When Sc3ReC4 (Immm) is calculated with PBE, the total magnetic moment per formula unit is 0.00 μB.
When CrN2 (P63/mmc) is calculated with r²SCAN, the total magnetic moment per formula unit is 0.00 μB.
We ran r2SCAN+rVV10 on NdSiTe (P4/nmm, #129) (remark: 4f moments left out) and found that its total magnetic moment per formula unit is 0.00 μB.
When Ca2SiO4 (P2_1/c, #14) is calculated with r²SCAN, the total magnetic moment per formula unit is 0.00 μB.